Calculated properties

Sr2Y2O2S3 [C2/m] by MACE-MPA-0 (machine-learned potential) (remark: without LO-TO splitting) → ω_max(Γ) 568 1/cm
orthorhombic SnGaPt2 [Fdd2] by MACE-MPA-0 (machine-learned potential) (remark: without LO-TO splitting) → ω_max(Γ) 186 1/cm
tetragonal MoHf2Si2 [P4/mbm] by MACE-MPA-0 (machine-learned potential) (remark: without LO-TO splitting) → ω_max(Γ) 441 1/cm
B2 cobalt aluminide, +3% shear strain between [001] and [110] by DFT (LDA) (remark: without LO-TO splitting) → ω_max(Γ) 375 1/cm
orthorhombic SnAl2Sr3Ge [Imm2] by DFT-HSE06 (remark: without LO-TO splitting) → ω_max(Γ) 396 1/cm
monoclinic SnCoSi [P2_1/m] by DFT-r2SCAN (remark: without LO-TO splitting) → ω_max(Γ) 417 1/cm
ZnGaSbTe [R3m] by DFT-PBEsol (remark: without LO-TO splitting) → ω_max(Γ) 223 1/cm
monoclinic Ag2TeSeS2 [Cc] by r2SCAN+rVV10 (remark: without LO-TO splitting) → ω_max(Γ) 349 1/cm